1. AlHf₂Pd₂Sb (I4̄2d, tetragonal), N_Sb, defect formation energy minimized over growth conditions: r2SCAN with HSE06 band edges (remark: further charges may be stable) E_f(q = -1, EF = E_VBM) 6.05 eV, E_f(q = -2, EF = E_VBM) 6.81 eV
2. wurtzite aluminum nitride, free holes: PBEsol on HSE06 bands with spin–orbit coupling 300 K drift mobility 62 cm²/Vs, weighted mobility μw at room temperature 130 cm²/Vs, diffusivity at room temperature 1.6 cm²/s, momentum relaxation time at room temperature 35 fs, relative contribution of the acoustic branches to electrical resistivity (nearest 5%) 50, conductivity mass (300 K) 0.99 m₀